First-principles data

r²SCAN predicts that Pt₃AuB₄ (C222) has a cell volume of 223.3 Å³ and a number of formula units Z of 2.